Calculated properties

- TmHfN2 (R-3m), neutral N vacancy, N-rich: PBEsol formation enthalpy 4.26 eV